First-principles data

* Au2TiAl [Fm-3m]: DFT-HSE06 volume of the unit cell (Z = 4) 263.1 Å³